Calculated properties

| formula | space group | theory | result | measured |
|---|---|---|---|---|
| Na2Ni(SO4)2·4H2O | P21/c | HSE06 | electronic permittivity 2.30; refractive index 1.52; birefringence 0.005; reflectance below the gap 0.042; electronic polarisability 17.5 Å³ per formula unit | refractive index = 1.518 (at 589 nm, middle principal value) |
| spinel cobalt manganite | - | HSE06, on the structure from r2SCAN+U | electronic permittivity 5.01 | - |
| triclinic InAg2AsS4 | P1 | HSE06 | electronic permittivity 8.28; refractive index 2.88; birefringence 0.162; reflectance below the gap 0.234; electronic polarisability 28.4 Å³ per formula unit | - |
| CdCl2-type nickel chloride | R-3m | HSE06 | electronic permittivity 3.58; refractive index 1.89; birefringence 0.225; reflectance below the gap 0.095; electronic polarisability 6.60 Å³ per formula unit | - |
| rhombohedral Ni5Ba6O15 | R32 | HSE06 | electronic permittivity 5.05; refractive index 2.25; birefringence 0.433; reflectance below the gap 0.148; electronic polarisability 49.8 Å³ per formula unit | - |
| AgRh2F12 | P-1 | HSE06 | electronic permittivity 3.39; refractive index 1.84; birefringence 0.135; reflectance below the gap 0.088; electronic polarisability 20.8 Å³ per formula unit | - |
| KBa7Fe2Ti3Nb3O24 | R3m | PBEsol+U | electronic permittivity 6.27; lowest optical vibration at Γ 91 cm⁻¹; highest vibration at Γ, with the longitudinal shift 791 cm⁻¹; mean frequency of the polar vibrations 114 cm⁻¹ | - |
| corundum-type Nb2Mg4O9 | - | HSE06 | electronic permittivity 3.66; refractive index 1.91; birefringence 0.021; reflectance below the gap 0.098; electronic polarisability 18.1 Å³ per formula unit | - |
| CaAgAlF6 | P-31c | HSE06 | electronic permittivity 2.09; refractive index 1.44; birefringence 0.029; reflectance below the gap 0.033; electronic polarisability 7.92 Å³ per formula unit | - |
| orthorhombic Li5NBr2 | Immm | HSE06 | electronic permittivity 3.37; refractive index 1.84; birefringence 0.028; reflectance below the gap 0.087; electronic polarisability 14.5 Å³ per formula unit | - |